Task: estimate the HSE06+D3 result for In2(NH2)S2Cl (space group Pmmn).
Answer: cell volume 266.1 Å³ and number of atoms in the cell 16

Q: What does r2SCAN meta-GGA give for Ge₂NbN₄ (space group P6₃/mmc)?
A: The cell volume (14 atoms) is 165.3 Å³.

Task: estimate the MACE-MPA-0 (machine-learned potential) result for AlB₂ (space group P6/mmm).
Answer: cell volume (Z = 1) 25.19 Å³ and volume per atom 8.397 Å³

Q: What does HSE06 hybrid DFT give for Cd₃(CO₃)₂ (space group R-3c)?
A: The cell volume (hexagonal axes, Z = 6) is 1002 Å³ and the volume per atom is 15.18 Å³.

Task: estimate the PET-OMAD-S (machine-learned potential) result for BaMgCu₂V₂O₈ (space group P-3).
Answer: cell volume 170.6 Å³, number of formula units Z 1 and volume per atom 12.19 Å³

Q: What does MS2 give for CaMgPd₂Si₂ (space group P-3m1)?
A: The cell volume (Z = 1) is 109.2 Å³.

Task: estimate the GGA-PBEsol result for Hg₃S₂Se (space group I-4m2).
Answer: cell volume 319.9 Å³, number of atoms in the cell 12 and volume per atom 26.65 Å³

Task: estimate the SevenNet-0 (machine-learned potential) result for TaMo₃Ru₁₀Co₂ (space group I4/mmm).
Answer: cell volume 454.1 Å³ and number of atoms in the cell 32